Task: estimate the r2SCAN+rVV10 result for Ba₂Rh₃ [#164].
Answer: E_hull 67 meV/atom, cohesive energy 4.50 eV atom⁻¹, DOS at E_F 1.53 per eV per atom, Sommerfeld constant without mass enhancement 18.00 mJ/(mol K²) and mass per unit volume 6.21 g/cm³

Task: estimate the PBEsol+DMFT result for Fe₂InSi [#123] (in the Fe₂AlSi lattice).
Answer: Sommerfeld coefficient γ 17.072 mJ/(mol K²)

Task: estimate the r2SCAN+U result for LaFeTeO6 [P-31c].
Answer: vibrational entropy S_vib at T = 50 K 13.5 J/(mol K), vibrational entropy S_vib at T = 100 K 46.8 J/(mol K), vibrational entropy S_vib at T = 200 K 116.1 J/(mol K), vibrational entropy S_vib at T = 298 K 177.3 J/(mol K), vibrational entropy S_vib at T = 600 K 310.5 J/(mol K) and vibrational entropy S_vib at T = 1000 K 420.3 J/(mol K)

Q: What does r2SCAN meta-GGA give for TaMo₃ [#71]?
A: The E_hull is 10 meV/atom, the cohesive energy is 6.34 eV atom⁻¹, the DOS at E_F is 0.43 per eV per atom, the Sommerfeld constant without mass enhancement is 4.00 mJ/(mol K²), the mass per unit volume is 12.05 g/cm³ and the SOC-corrected formation energy is -0.134 eV atom⁻¹.

Task: estimate the r2SCAN meta-GGA result for CuAuSb [#129].
Answer: E_hull 70 meV/atom, cohesive energy 3.27 eV atom⁻¹, DOS at E_F 0.39 per eV per atom, Sommerfeld constant without mass enhancement 2.73 mJ/(mol K²), mass per unit volume 11.34 g/cm³ and SOC-corrected formation energy 0.017 eV atom⁻¹

Task: estimate the r2SCAN, harmonic result for Tl₂Zr₃S₆ [#12].
Answer: upper-to-lower edge frequency ratio of the lowest phonon band gap (r2SCAN, 1 if no gap) 1.33, DFT-r2SCAN zero point energy 32.5 meV/atom and DFT (r2SCAN) vibrational entropy at T = 298 K 403 J/(mol K)

Task: estimate the r2SCAN meta-GGA result for Mn₃Au₄ [#139].
Answer: E_hull 36 meV/atom, cohesive energy 3.63 eV atom⁻¹, DOS at E_F 0.38 per eV per atom, Sommerfeld constant without mass enhancement 6.30 mJ/(mol K²), mass per unit volume 13.63 g/cm³ and SOC-corrected formation energy -0.309 eV atom⁻¹

Task: estimate the PBEsol+DMFT result for a (010) slab of Hf₆VZn₅ [#65] (film 13.9 angstroms in thickness).
Answer: Sommerfeld coefficient γ 26.82 mJ/(mol K²)

Q: What does PBEsol+DMFT give for Co5PdCu2O2 [I4/mmm]?
A: The Sommerfeld coefficient γ is 279.0 mJ/(mol K²).

Task: estimate the harmonic phonons (r2SCAN, with PBEsol+U's Born charges) result for MnInAlS4 [Pnma].
Answer: upper-to-lower edge frequency ratio of the lowest phonon band gap (r2SCAN, 1 if no gap) 1.11, DFT-r2SCAN zero point energy 41.0 meV/atom, DFT (r2SCAN) vibrational entropy at T = 298 K 202.3 J/(mol K) and harmonic heat capacity C_V at 298 K (r2SCAN) 156.1 J/(mol K)

Task: estimate the r2SCAN+DMFT at 600 K with a fixed double counting result for TaCoNi₂ [#38].
Answer: spectral weight on magnetic ions normalised to the total at the poorer edge of the DMFT energy gap, assigned 0 if there is no gap or a broad band sets it 0.00 % and electronic heat capacity coefficient by DMFT 3.48 mJ/(mol K²)

Task: estimate the r2SCAN+rVV10 result for LaIn₂Sb₂ [#63].
Answer: E_hull 72 meV/atom, cohesive energy 3.64 eV atom⁻¹, DOS at E_F 0.28 per eV per atom, Sommerfeld constant without mass enhancement 3.30 mJ/(mol K²), mass per unit volume 6.99 g/cm³ and SOC-corrected formation energy -0.619 eV atom⁻¹

Q: What does r2SCAN meta-GGA give for Y₆C₂TeS₃ [#12]?
A: The E_hull is 79 meV/atom, the cohesive energy is 5.87 eV atom⁻¹, the DOS at E_F is 0.30 per eV per atom, the Sommerfeld constant without mass enhancement is 8.4 mJ/(mol K²), the mass per unit volume is 5.09 g/cm³ and the SOC-corrected formation energy is -1.608 eV atom⁻¹.

Q: What does PBEsol+DMFT give for Ti₃TaMg₂C₂ [#156]?
A: The Sommerfeld coefficient γ is 19.040 mJ/(mol K²).

Task: estimate the r2SCAN meta-GGA result for LiEuAsS3 [P21/c].
Answer: E_hull 25 meV/atom, cohesive energy 3.87 eV atom⁻¹, DOS at E_F 0.18 per eV per atom, Sommerfeld constant without mass enhancement 2.52 mJ/(mol K²) and mass per unit volume 4.22 g/cm³

Q: What does PBEsol+DMFT give for W₂Cr₄GeSi [#123]?
A: The Sommerfeld coefficient γ is 37.760 mJ/(mol K²).